Simulation summary

Formula	Space group	Functional	Result
Ni₄Sn₁₃Tb₇	#83	PBE	volume of the conventional unit cell (Z = 1) 565.0 Å³
rock-salt zirconium monocarbide	#225	rSCAN	volume of the conventional unit cell (Z = 4) 104.1 Å³
CuNb	#10	SCAN+rVV10	volume of the conventional unit cell 87.34 Å³; number of formula units Z 3
BInZr₂	#194	r2SCAN	volume of the conventional unit cell (Z = 2) 158.6 Å³
LaPdCuAu	R3m	r2SCAN	volume of the conventional unit cell (hexagonal axes) 250.1 Å³; number of formula units Z 3
stannite Cu2CdSnSe4	I-42m	r2SCAN	volume of the conventional unit cell (Z = 2) 393.4 Å³
In₇Rb	#166	r2SCAN	volume of the conventional unit cell (hexagonal axes) 1574 Å³; number of atoms in the cell 48
Ta₂TiW₃	#10	HSE06	volume of the conventional unit cell 99.01 Å³; number of atoms in the cell 6
BaSO4	Pnma	BLYP	volume of the conventional unit cell 377.5 Å³; number of atoms in the cell 24; volume per atom 15.73 Å³
BaLi₆Zn₂	#164	r2SCAN	volume of the conventional unit cell 203.0 Å³; number of formula units Z 1; volume per atom 22.55 Å³
Hf2GaC	R3m	PBEsol	volume of the conventional unit cell (hexagonal axes, Z = 3) 191.4 Å³; volume per atom 15.95 Å³
calcium magnesium nitride	#164	HSE06	volume of the conventional unit cell 65.20 Å³; number of formula units Z 1; volume per atom 13.04 Å³